Computed values

Calculations on orthorhombic Pd2 Ta1 (Cmcm) with r²SCAN-L (remark: doubtful) yield a conventional cell volume of 192.6 Å³ and a number of formula units Z of 4. With r²SCAN, we obtain for Sr2PtGa (R3m) a conventional cell volume (hexagonal axes) of 408.1 Å³ and a number of formula units Z of 3. Calculations on orthorhombic Li1 Pd3 Sc1 (Cmmm) with r²SCAN yield a conventional cell volume of 305.2 Å³ and a number of formula units Z of 4. With WC, we obtain for TiIrCuIn (F-43m) a conventional cell volume of 245.2 Å³, a number of formula units Z of 4 and a volume per atom of 15.32 Å³. With r²SCAN, we obtain for La4ZnAl3 (Amm2) a conventional cell volume of 467.0 Å³ and a number of atoms in the cell of 16. With GGA-PBEsol, we obtain for orthorhombic Cu1 In1 Se2 (Pmn2₁) a conventional cell volume of 200.2 Å³ and a number of atoms in the cell of 8. With SCAN+rVV10, we obtain for tetragonal Fe1 K3 O4 (I4/mmm) a conventional cell volume (16 atoms) of 270.0 Å³ and a volume per atom of 16.88 Å³. Calculations on orthorhombic Al3 F18 Gd2 La1 (Immm) with r²SCAN yield a conventional cell volume (Z = 2) of 804.3 Å³. Calculations on cubic Ca1 Pt1 (P2₁3) with r²SCAN yield a conventional cell volume (8 atoms) of 174.6 Å³. Calculations on orthorhombic K1 O5 V2 (Pmmn) with MACE-MPA-0 (machine-learned potential) yield a conventional cell volume (16 atoms) of 254.9 Å³ and a volume per atom of 15.93 Å³. With PET-OMAD-S (machine-learned potential), we obtain for Ti2NF2Cl (Pmmm) a conventional cell volume of 79.21 Å³ and a number of atoms in the cell of 6. Calculations on α-KrF2 (I4/mmm) with rev-vdW-DF2 yield a conventional cell volume (6 atoms) of 111.0 Å³.